Calculated properties

Calculations on cubic ordered LiAlSi$_{0.75}$Ge$_{0.25}$ (P$\bar{4}$3m) with PET-OMAD-S (machine-learned potential) yield a coefficient of linear expansion at 300 K averaged over the three principal axes of 12.53 10⁻⁶/K, a Grüneisen parameter at 300 K of 1.154, an isobaric heat capacity at 300 K of 64.83 J/(mol K) and an entropy at 298.15 K of 65.34 J/(mol K).
With r²SCAN, we obtain for orthorhombic Mg$_{4}$TiAu$_{5}$ (Pmmm) a convex hull distance ΔE$_{hull}$ of 13 meV per atom, a cohesive energy of 3.44 eV/atom, a DOS at the Fermi level of 0.37 per eV per atom, an unrenormalised electronic heat capacity coefficient of 8.7 mJ/(mol K²), a ρ of 10.79 g cm⁻³ and a heat of formation with spin-orbit effects included of -0.586 eV/atom.
With r²SCAN, we obtain for triclinic MgAg$_{4}$Au$_{2}$ (P1) a convex hull distance ΔE$_{hull}$ of 45 meV per atom, a cohesive energy of 3.03 eV/atom, a DOS at the Fermi level of 0.27 per eV per atom, an unrenormalised electronic heat capacity coefficient of 4.48 mJ/(mol K²), a ρ of 11.61 g cm⁻³ and a heat of formation with spin-orbit effects included of -0.165 eV/atom.
With r²SCAN, we obtain for orthorhombic Cm$_{3}$P$_{2}$S (Immm) a convex hull distance ΔE$_{hull}$ of 0.0 meV per atom, a cohesive energy of 5.40 eV/atom, a DOS at the Fermi level of 0.27 per eV per atom, an unrenormalised electronic heat capacity coefficient of 0.76 ×10⁻⁴ k_B/K per atom, a ρ of 9.78 g cm⁻³ and a total magnetic moment of 0.00 μB per formula unit.
Calculations on SrSnSi (C2/m) with r²SCAN yield a convex hull distance ΔE$_{hull}$ of 56 meV per atom, a cohesive energy of 3.71 eV/atom, a DOS at the Fermi level of 0.14 per eV per atom, an unrenormalised electronic heat capacity coefficient of 0.99 mJ/(mol K²), a ρ of 4.49 g cm⁻³ and a heat of formation with spin-orbit effects included of -0.473 eV/atom.
With r²SCAN+rVV10, we obtain for monoclinic Sr$_{2}$SiTe$_{2}$Se$_{2}$ (P2$_{1}$/m) a heat capacity C$_{v}$ at 50 K of 83.3 J/(mol K), a heat capacity C$_{v}$ at 100 K of 128.1 J/(mol K), a heat capacity C$_{v}$ at 200 K of 156.1 J/(mol K), a heat capacity C$_{v}$ at 298 K of 165.2 J/(mol K), a heat capacity C$_{v}$ at 600 K of 172.2 J/(mol K) and a heat capacity C$_{v}$ at 1000 K of 173.6 J/(mol K).
Calculations on trigonal K$_{3}$ScSb$_{2}$O$_{6}$ (P$\bar{3}$m1) with r²SCAN yield a S$_{vib}$ at 50 K of 25 J/(mol K), a S$_{vib}$ at 100 K of 96 J/(mol K), a S$_{vib}$ at 200 K of 223 J/(mol K), a S$_{vib}$ at 298 K of 318 J/(mol K), a S$_{vib}$ at 600 K of 506 J/(mol K) and a S$_{vib}$ at 1000 K of 655 J/(mol K).
Calculations on hexagonal CaCu$_{2}$Al$_{3}$ (P6/mmm) with r²SCAN yield a convex hull distance ΔE$_{hull}$ of 0.0 meV per atom, a cohesive energy of 3.80 eV/atom, a DOS at the Fermi level of 0.25 per eV per atom, an unrenormalised electronic heat capacity coefficient of 3.54 mJ/(mol K²) and a ρ of 4.06 g cm⁻³.
Calculations on cubic MgY$_{2}$In (Fm$\bar{3}$m) with GGA-PBEsol yield a lowest optical phonon frequency at Γ (imaginary shown as negative) of 128.2 cm-1, a coefficient of linear expansion at 300 K averaged over the three principal axes of 12.81 10⁻⁶/K, a Grüneisen parameter at 300 K of 1.378, an isobaric heat capacity at 300 K of 99.32 J/(mol K) and an entropy at 298.15 K of 157.36 J/(mol K).
Calculations on beta1-trinickel silicide (Ni3Si) with r²SCAN, harmonic yield an upper bound over lower bound of the lowest forbidden phonon frequency range (DFT-r2SCAN, 1 if there is none) of 1, an E$_{ZPE}$ (r2SCAN) of 43.4 meV per atom and a S$_{vib}$(298 K, r2SCAN) of 100.0 J/(mol K).
Calculations on tetragonal ordered FeS$_{0.5}$Te$_{0.5}$ (P4mm) with PBEsol+DMFT yield an electronic specific heat coefficient C$_{el}$/T of 5.322 mJ/(mol K²).
With r²SCAN, we obtain for tetragonal La$_{2}$Pd$_{3}$Al$_{4}$Sn (P$\bar{4}$m2) a convex hull distance ΔE$_{hull}$ of 87 meV per atom, a cohesive energy of 4.59 eV/atom, a DOS at the Fermi level of 0.59 per eV per atom, an unrenormalised electronic heat capacity coefficient of 13.8 mJ/(mol K²), a ρ of 6.64 g cm⁻³ and a heat of formation with spin-orbit effects included of -0.808 eV/atom.
Calculations on trigonal MgPtTeO$_{6}$ (P$\bar{3}$1c) with r²SCAN yield a heat capacity C$_{v}$ at 50 K of 17.1 J/(mol K), a heat capacity C$_{v}$ at 100 K of 53.1 J/(mol K), a heat capacity C$_{v}$ at 200 K of 118.8 J/(mol K), a heat capacity C$_{v}$ at 298 K of 159.3 J/(mol K), a heat capacity C$_{v}$ at 600 K of 204.3 J/(mol K) and a heat capacity C$_{v}$ at 1000 K of 216.9 J/(mol K).
Calculations on orthorhombic Zr$_{4}$ON$_{3}$ (Cmmm) with r²SCAN yield a convex hull distance ΔE$_{hull}$ of 78 meV per atom, a cohesive energy of 7.11 eV/atom, a DOS at the Fermi level of 0.34 per eV per atom, an unrenormalised electronic heat capacity coefficient of 6.40 mJ/(mol K²) and a ρ of 7.25 g cm⁻³.
With r²SCAN, we obtain for orthorhombic W$_{2}$MoNiB$_{3}$ (Cmcm) a convex hull distance ΔE$_{hull}$ of 8 meV per atom, a cohesive energy of 6.87 eV/atom, a DOS at the Fermi level of 0.29 per eV per atom, an unrenormalised electronic heat capacity coefficient of 4.83 mJ/(mol K²), a ρ of 12.84 g cm⁻³ and a heat of formation with spin-orbit effects included of -0.455 eV/atom.
With r²SCAN, we obtain for TiCu4Sn (F-43m) a convex hull distance ΔE$_{hull}$ of 89 meV per atom, a cohesive energy of 3.95 eV/atom, a DOS at the Fermi level of 0.39 per eV per atom, an unrenormalised electronic heat capacity coefficient of 5.52 mJ/(mol K²), a ρ of 8.30 g cm⁻³ and a heat of formation with spin-orbit effects included of -0.032 eV/atom.